Calculated properties

Within DFT (PBE), 2H-ScCuO2 [P63/mmc] is found to have a unit-cell volume (8 atoms) of 104.3 Å³.

RbHS [P21/m] was studied in HSE06 hybrid DFT, where its unit cell volume (Z = 2) equals 163.4 Å³.

monoclinic In2Ag2STe3 [C2] was studied in DFT (PBEsol), where its cell volume V equals 486.6 Å³ and its number of formula units Z equals 2.

tetragonal Ga2PdCo2IrMn2 [P4mm] was studied in r2SCAN meta-GGA, where its cell volume V (Z = 1) equals 106.1 Å³.

Within OFR2, tetragonal Cu2PtNb [P4/mmm] is found to have a unit-cell volume of 56.77 Å³ and a number of formula units Z of 1.

Within DFT (PBEsol), MoP2 [C2/m] is found to have a unit-cell volume (Z = 4) of 171.8 Å³ and a volume per atom of 14.31 Å³.

trigonal AlBNP [P3m1] was studied in DFT (PBEsol), where its unit-cell volume (4 atoms) equals 45.73 Å³.

Within r2SCAN+SOC, cubic Zn3MgTe4 [P-43m] is found to have a volume of the conventional unit cell of 239.0 Å³ and a number of atoms in the cell of 8.

orthorhombic Li2GeO3 [Cmc21] was studied in MACE-MPA-0 (machine-learned potential), where its unit cell volume (Z = 4) equals 267.1 Å³.

Within r2SCAN meta-GGA, rhombohedral GaIn4As3Sb2 [R3m] is found to have a unit cell volume (hexagonal axes) of 900.7 Å³ and a number of formula units Z of 3.

Within DFT (PBEsol), monoclinic SnGaScMgN4 [Pm] is found to have a cell volume (Z = 1) of 106.6 Å³ and a volume per atom of 13.32 Å³.

Within DFT (PBEsol), rhombohedral OsLiP2O6 [R3m] is found to have a unit cell volume (hexagonal axes) of 399.7 Å³, a number of atoms in the cell of 30 and a volume per atom of 13.32 Å³.

SrScS2 [R-3m] was studied in DFT (PBEsol), where its unit cell volume (hexagonal axes) equals 251.5 Å³ and its number of atoms in the cell equals 12.

Within r2SCAN meta-GGA, tetragonal RuCaSi [P4/nmm] is found to have a volume of the unit cell (Z = 2) of 120.1 Å³ and a volume per atom of 20.01 Å³.

Within SOGGA11, trigonal AlGaBAs3 [P3m1] is found to have a conventional cell volume of 118.1 Å³ and a number of atoms in the cell of 6.

Within HSE06 hybrid DFT, NaLiMo2O4 [C2/m] is found to have a volume of the conventional unit cell of 156.2 Å³ and a number of atoms in the cell of 16.

rhombohedral VAlO3 [R-3] was studied in r2SCAN+U, where its volume of the conventional unit cell (hexagonal axes) equals 280.2 Å³, its number of formula units Z equals 6 and its volume per atom equals 9.340 Å³.

Within r2SCAN meta-GGA, monoclinic PtNi3Co [P21/m] is found to have a unit cell volume (10 atoms) of 117.0 Å³.

Within DFT (PBE), cubic SnFe3 [Fm-3m] is found to have a unit cell volume (Z = 4) of 218.1 Å³.

Within SevenNet-0 (machine-learned potential), monoclinic H4FeO2Br2 [C2/m] (remark: doubtful: it relaxed to a cell whose proportions differ from the given one's by over 8%) is found to have a unit cell volume of 282.3 Å³ and a number of atoms in the cell of 18.

TiRu2P3 [Pnma] was studied in r2SCAN+rVV10, where its volume of the unit cell (Z = 4) equals 342.7 Å³.

marcasite FeS2 [Pnnm] was studied in PET-OMAD-S (machine-learned potential), where its volume of the conventional unit cell (Z = 2) equals 77.98 Å³.

Within revPBE+D3(BJ), Cd4SeS3 [P-43m] is found to have a cell volume of 203.9 Å³, a number of formula units Z of 1 and a volume per atom of 25.49 Å³.

K2O6BrCl [R3m] was studied in DFT-LDA, where its volume of the conventional unit cell (hexagonal axes, 30 atoms) equals 450.9 Å³.

rhombohedral ZnAsP [R3m] was studied in MACE-MPA-0 (machine-learned potential), where its unit-cell volume (hexagonal axes, 9 atoms) equals 172.1 Å³.

Within HSE06 hybrid DFT, rhombohedral InGeTe2 [R-3m] is found to have a unit cell volume (hexagonal axes, Z = 3) of 336.9 Å³.

Within r2SCAN meta-GGA, Li2Ni3O5 [R-3m] is found to have a volume of the unit cell (hexagonal axes) of 254.1 Å³, a number of atoms in the cell of 30 and a volume per atom of 8.470 Å³.

monoclinic NpTm2Rb2Se6 [C2/m] was studied in r2SCAN+rVV10, where its conventional cell volume equals 702.0 Å³, its number of formula units Z equals 2 and its volume per atom equals 31.91 Å³.

Within r2SCAN meta-GGA, monoclinic Al3InTe6 [Cm] is found to have a cell volume V of 774.2 Å³ and a number of formula units Z of 2.

Within r2SCAN meta-GGA, monoclinic ZrHfGe2O8 [Pm] is found to have a unit cell volume of 136.3 Å³, a number of formula units Z of 1 and a volume per atom of 11.36 Å³.

Within PET-OMat-S (machine-learned potential), tetragonal Fe4Nb [I4/mmm] is found to have a cell volume (10 atoms) of 128.4 Å³ and a volume per atom of 12.84 Å³.

Within PET-OMat-S (machine-learned potential), monoclinic PtGeSb [P21/c] is found to have a volume of the conventional unit cell of 253.3 Å³ and a number of atoms in the cell of 12.